Simulation summary

According to PBEsol, the RuTiP(10-10) surface (P-62m, No. 189) (10.7 Å thin film) has an average DOS within approximately ±0.2 eV of the Fermi level of 0.829 states/eV per atom.
At the PBEsol level, Cd2OTe (I-42d, No. 122) (biaxial ε∥ = +1.5%, (001) plane) shows an average DOS within approximately ±0.2 eV of the Fermi level of 0.151 states/eV per atom, an E_strain of 1.007 meV atom⁻¹ and a ⟨σ∥⟩ (tension positive) of 0.447 GPa.
According to r2SCAN, TaHf2TiSi4 (Pmmm, No. 47) (+1.5% axial strain in the [100] direction) has an average DOS within approximately ±0.2 eV of the Fermi level of 0.486 states/eV per atom, an E_strain of 1.773 meV atom⁻¹ and a uniaxial tensile stress (negative in compression) of 2.520 GPa.
According to HISS, the (100) surface of Ta6Nb5 (C2/m) (11.7 Å film) has an average DOS within approximately ±0.2 eV of the Fermi level of 0.932 states/eV per atom.
According to HSE06, Fe2Nb2Sc2SiGe3 (Cm, No. 8) (biaxial ε∥ = -1.5%, (100) plane) has an average DOS within approximately ±0.2 eV of the Fermi level of 0.454 states/eV per atom, an E_strain of 6.597 meV atom⁻¹ and a ⟨σ∥⟩ (tension positive) of -4.552 GPa.
According to HSE06, CaNiZn4 (P-6m2) has an average DOS within approximately ±0.2 eV of the Fermi level of 0.353 states/eV per atom.
At the PBEsol level, SnAu (R-3m) shows an average DOS within approximately ±0.2 eV of the Fermi level of 0.413 states/eV per atom, an average Fermi velocity of 13.53 10⁵ m/s, a VRH shear modulus G of 15.72 GPa, an E_VRH of 43.91 GPa, an energy per atom referenced to the P63/mmc structure of 57.30 meV atom⁻¹ and a polycrystalline Poisson's ratio ν (Hill average) of 0.397. As measured, SnAu (δ, P63/mmc) has a Young's modulus of 71 GPa (polycrystal, resonance) and a Poisson's ratio of 0.3 (bulk specimen, resonance).
At the r2SCAN level, RuGe (R-3m, No. 166) (in the unit cell of PtGe) shows an average DOS within approximately ±0.2 eV of the Fermi level of 1.260 states/eV per atom, an average Fermi velocity of 2.888 10⁵ m/s, a direction-averaged Drude plasma frequency of 4.976 eV, an in-plane Drude plasma frequency of 5.153 eV, an unscreened plasma frequency along c of 4.599 eV and a mean ρ0 × λ over crystal directions of 7.725 10⁻¹⁶ Ω m².
At the HSE06 level, Al5Pt4Rh (P4/m, No. 83) (remark: doubtful) shows an average DOS within approximately ±0.2 eV of the Fermi level of 0.231 states/eV per atom.
At the r2SCAN level, NiPt2Fe3 (C2/m, No. 12) (at 6 GPa) shows an average DOS within approximately ±0.2 eV of the Fermi level of 0.544 states/eV per atom, an electron spin polarization in an energy window around EF of -49.45 % and a highest spin moment of any atom of 3.143 μB.
At the vdW-DF-cx level, CrMnF6 (R-3) (on the lattice of CrNiF6) shows an average DOS within approximately ±0.2 eV of the Fermi level of 0.498 states/eV per atom, an electron spin polarization in an energy window around EF of 94.16 % and a highest spin moment of any atom of 3.492 μB.
According to vdW-DF-C09, Cu2Pt3Mo (P4/mmm, No. 123) (biaxial ε∥ = -0.5%, (001) plane) has an average DOS within approximately ±0.2 eV of the Fermi level of 0.592 states/eV per atom.
At the rSCAN level, MgScIrPt (P4mm) shows an average DOS within approximately ±0.2 eV of the Fermi level of 0.262 states/eV per atom.
According to PBEsol, Al2ZrGe (I4/mmm, No. 139) has an average DOS within approximately ±0.2 eV of the Fermi level of 0.415 states/eV per atom, an average Fermi velocity of 5.031 10⁵ m/s, a VRH shear modulus G of 73.70 GPa, an E_VRH of 181.6 GPa, a single-crystal elastic constant C11 of 206.1 GPa and a single-crystal elastic constant C12 of 110.0 GPa.
According to LDA, MgCuZn3O5 (Imm2) has an average DOS within approximately ±0.2 eV of the Fermi level of 0.311 states/eV per atom, an electron spin polarization in an energy window around EF of -57.97 % and a highest spin moment of any atom of 0.540 μB.
At the BLYP level, Cu3Ag (Pm-3m) (on the lattice of Pt3Ag) shows an average DOS within approximately ±0.2 eV of the Fermi level of 0.363 states/eV per atom and an average Fermi velocity of 9.315 10⁵ m/s.
According to PBEsol+SOC, In2Zn2RhPdTi2 (P-4m2, No. 115) has an average DOS within approximately ±0.2 eV of the Fermi level of 0.330 states/eV per atom.
At the PBEsol level, Mo3Nb2Hf (Cmmm, No. 65) (in the unit cell of TaNb2Mo3) shows an average DOS within approximately ±0.2 eV of the Fermi level of 0.861 states/eV per atom, a direction-averaged Drude plasma frequency of 7.693 eV and a mean ρ0 × λ over crystal directions of 5.929 10⁻¹⁶ Ω m².
According to HSE06, SnCa2Sb2 (Immm, No. 71) has an average DOS within approximately ±0.2 eV of the Fermi level of 0.272 states/eV per atom.
According to r²SCAN+SOC, LuPtP (P-6m2) has an average DOS within approximately ±0.2 eV of the Fermi level of 0.333 states/eV per atom and an average Fermi velocity of 6.299 10⁵ m/s.
According to r2SCAN, CoNiCu4Al4 (Cm) (+1% uniaxial strain along [001]) has an average DOS within approximately ±0.2 eV of the Fermi level of 0.508 states/eV per atom, an E_strain of 0.539 meV atom⁻¹ and a uniaxial tensile stress (negative in compression) of 1.423 GPa.
At the PBEsol level, PbIr2Sc (Fm-3m, No. 225) shows an average DOS within approximately ±0.2 eV of the Fermi level of 0.962 states/eV per atom, an average Fermi velocity of 2.562 10⁵ m/s, an electron spin polarization in an energy window around EF of -6.26 % and a highest spin moment of any atom of 0.338 μB.
At the optB88-vdW level, the InAgAuCa(110) surface (F-43m, No. 216) (4.9 Å thin film) shows an average DOS within approximately ±0.2 eV of the Fermi level of 0.581 states/eV per atom.
According to r2SCAN, Nb3CN2 (Immm, No. 71) (shear strain of +3% between the [010] and [001] directions) has an average DOS within approximately ±0.2 eV of the Fermi level of 0.353 states/eV per atom, an E_strain of 4.409 meV atom⁻¹ and a shear stress σs of 4.205 GPa.